DFT results

We ran r²SCAN on orthorhombic TlCuZrF7 in Cmcm and found that its ΔE_hull is 34 meV/atom, its cohesive energy (E_coh) is 4.74 eV atom⁻¹, its volumetric mass density is 5.54 g/cc and its formation energy with SOC is -2.941 eV atom⁻¹.